Calculated properties

Ca2RhCu3 (space group R-3m, rhombohedral), dilute Ba dopant by r²SCAN (remark: it replaces Ca; with a chemical potential of -0.38 eV for the replaced atom) -> solution energy E_sol (elemental solute reference) 0.62 eV
ScIrAl5 (space group P4/mmm, tetragonal) by r²SCAN -> scandium 3d occupation number per atom 2.2, Sc 3d-band center vs. EF (occupied states) -2.22 eV, iridium 5d occupation number per atom 8.2, Ir 5d-band center vs. EF (occupied states) -3.85 eV, aluminum 3p occupation number per atom 2.1, Al 3p-band center vs. EF (occupied states) -3.82 eV